DFT results

Crystal & Theory & Remark & Seebeck coefficient at 300 K [μV/K] \\
\hline
Zr$_{80}$Cu$_{20}$ glass (at.%) & r2SCAN meta-GGA & a learned potential made the glass; not converged & 3.6 \\